| formula | space group | functional | remark | result |
|---|---|---|---|---|
| MgCdS₂ | P4̄m2 | MACE-MPA-0 (machine-learned potential) | - | cell volume V 197.7 Å³; number of formula units Z 2 |
| Cu₂ZnGeSe₂S₂ | Pmn2₁ | r²SCAN | - | cell volume V (16 atoms) 321.4 Å³ |
| LaAg2 | Imma | r²SCAN | - | cell volume V (12 atoms) 292.1 Å³ |
| Al₃NSb₂ | P3m1 | PET-MAD-S 1.6 (machine-learned potential) | - | cell volume V 134.3 Å³; number of atoms in the cell 6 |
| In₄GaN₅ | Imm2 | PBEsol | - | cell volume V 292.2 Å³; number of formula units Z 2 |
| Sc₅RhZn₄ | P4/mmm | PET-OMAD-S (machine-learned potential) | - | cell volume V 175.7 Å³; number of formula units Z 1 |
| NiCu₃In₂ | P3̄m1 | MACE-MPA-0 (machine-learned potential) | - | cell volume V 88.82 Å³; number of atoms in the cell 6 |
| MgPNS₂ | I4₁/a | r2SCAN+rVV10 | - | cell volume V 1519 Å³; number of atoms in the cell 80 |
| LaMn2Si2 | I4/mmm | PBE | - | cell volume V (Z = 2) 170.9 Å³ |
| MoRh₂Cu | I4/mmm | r²SCAN | - | cell volume V (Z = 2) 109.3 Å³ |
| Co₃Pd₂Si₅ | C2/m | r²SCAN | - | cell volume V 251.9 Å³; number of atoms in the cell 20; volume per atom 12.60 Å³ |
| Sc₂ZrO₅ | Cmcm | r²SCAN | - | cell volume V (32 atoms) 432.6 Å³ |
| BaZnSi | P6₃/mmc | r2SCAN+rVV10 | - | cell volume V 159.1 Å³; number of atoms in the cell 6 |
| rock salt HgTe | - | PBE | - | cell volume V 234.6 Å³; number of atoms in the cell 8 |
| Ca₈ZnAg₃ | P422 | PBEsol | - | cell volume V 356.5 Å³; number of atoms in the cell 12 |
| GeZrO₄ | Pmmn | MACE-MPA-0 (machine-learned potential) | doubtful: it relaxed to a cell whose proportions differ from the given one's by over 8% | cell volume V (Z = 2) 136.9 Å³; volume per atom 11.41 Å³ |
| PdNiGe2 | P21/m | PET-OMat-S (machine-learned potential) | - | cell volume V 121.5 Å³; number of atoms in the cell 8 |
| Ga₂B₃ | Cmmm | r²SCAN | - | cell volume V (10 atoms) 128.6 Å³ |
| Pb₂Zn₂SeTe₃ | R3m | PET-OMAD-S (machine-learned potential) | - | cell volume V (hexagonal axes) 812.8 Å³; number of formula units Z 3; volume per atom 33.87 Å³ |
| RbMnF₄ | P2₁/c | r2SCAN+U | - | cell volume V (Z = 4) 368.2 Å³ |
| AgNCS | P2₁/m | r2SCAN+D3(BJ) | - | cell volume V 145.4 Å³; number of formula units Z 2 |
| MoF₄ | P6₃/m | r2SCAN+U+rVV10 | - | cell volume V (30 atoms) 454.5 Å³ |
| BeHg3Te4 | P-43m | AM05 | - | cell volume V 250.6 Å³; number of formula units Z 1; volume per atom 31.33 Å³ |
| Ge₅Si | P6̄2m | PBE | - | cell volume V 279.1 Å³; number of formula units Z 2 |
| LaAgTe₂ | P2₁2₁2₁ | N12 | - | cell volume V (16 atoms) 507.5 Å³ |
| Mg4AuSn2 | Cmmm | r²SCAN | - | cell volume V (Z = 2) 315.8 Å³; volume per atom 22.56 Å³ |
| sulvanite-type Cu₃TaS₄ | P4̄3m | r²SCAN | - | cell volume V 165.8 Å³; number of atoms in the cell 8 |
| Ba₃Pd₇C₂ | R3̄m | r²SCAN | - | cell volume V (hexagonal axes, Z = 3) 669.6 Å³ |
| Cd₃BeSeTe₃ | R3m | PET-OMAD-S (machine-learned potential) | - | cell volume V (hexagonal axes, Z = 3) 709.0 Å³ |
| Hg₂GeTe₄ | I4̄2m | rev-vdW-DF2 | - | cell volume V (Z = 2) 498.3 Å³ |
| CuAu-I ordered InGaAs2 | P-4m2 | PBE | - | cell volume V 106.5 Å³; number of formula units Z 1; volume per atom 26.63 Å³ |
| monoclinic BaBiO₃ | C2/m | PBEsol | - | cell volume V (20 atoms) 327.3 Å³; volume per atom 16.37 Å³ |